Simulation summary

monoclinic Al8N4As3P in Cm was studied in DFT (PBEsol), where its volume of the unit cell (Z = 2) equals 483.2 Å³.
Within DFT (LDA), trigonal ZnSnF6 in P312 is found to have a volume of the unit cell (8 atoms) of 95.35 Å³.
Within DFT (LDA), tetragonal Cs3GaF6 in I4/mmm is found to have a volume of the unit cell (Z = 2) of 385.3 Å³ and a volume per atom of 19.26 Å³.
Within DFT (r2SCAN), IrPtGe2Si2 in C2/m is found to have a volume of the unit cell of 199.3 Å³ and a number of atoms in the cell of 12.
Au2ZnGeTe2Se2 in P1 was studied in PET-MAD-S 1.6 (machine-learned potential), where its volume of the unit cell equals 219.9 Å³, its number of formula units Z equals 1 and its volume per atom equals 27.49 Å³.
Within DFT (PBEsol), Fe2O(AsO4) in Cc is found to have a volume of the unit cell of 387.5 Å³ and a number of formula units Z of 4.
Li3HfV2S6 in C2/m was studied in DFT (r2SCAN), where its volume of the unit cell (Z = 2) equals 400.8 Å³.
Within hybrid DFT (HSE06), Ca2Ga2O5 in Pnma is found to have a volume of the unit cell (Z = 4) of 436.0 Å³.
Tl2SnS3 in C2/m was studied in vdW-DF3-opt2, where its volume of the unit cell equals 653.5 Å³ and its number of atoms in the cell equals 24.
Within DFT (LDA), BaAl2Ga2 in I4/mmm is found to have a volume of the unit cell (10 atoms) of 214.1 Å³.
orthorhombic K2PtBr5 in Cmcm was studied in r²SCAN+rVV10, where its volume of the unit cell equals 1023 Å³ and its number of formula units Z equals 4.
Within hybrid DFT (HSE06), rhombohedral Cd3TeO6 in R-3 is found to have a volume of the unit cell (hexagonal axes, 60 atoms) of 813.6 Å³.